Computed values

When CsSrH3 [Pm-3m] is calculated with SCAN, the magnetic moment is 0.00 μB/formula unit. We ran r²SCAN on Ca2Re2Si2B [I4/mmm] and found that its magnetic moment is 0.00 μB/formula unit. When CrNi2AuN [P4/mmm] is calculated with MVS (remark: not the ground state), the magnetic moment is 3.29 μB/formula unit. We ran PBE on WNiP2 [P63/mmc] and found that its magnetic moment is 0.00 μB/formula unit. When ZnP2 [P43212] is calculated with r²SCAN, the magnetic moment is 0.00 μB/formula unit. When Cr2CoC [Pnma] is calculated with r²SCAN, the magnetic moment is 0.00 μB/formula unit. We ran optB86b-vdW on K2PbI2F2 [I4/mmm] and found that its magnetic moment is 0.00 μB/formula unit. When LaNiIn4 [Cmcm] is calculated with r²SCAN, the magnetic moment is 0.00 μB/formula unit. We ran r²SCAN on BaSn2AsN [C2221] and found that its magnetic moment is 0.00 μB/formula unit. We ran r²SCAN on Ti6Ni7Al16 [Fm-3m] and found that its magnetic moment is 0.00 μB/formula unit. When SrYb [Fd-3m] is calculated with r²SCAN, the magnetic moment is 0.00 μB/formula unit. We ran PBEsol+U on TlRhCrO6 [P312] (remark: doubtful) and found that its magnetic moment is 0.03 μB/formula unit.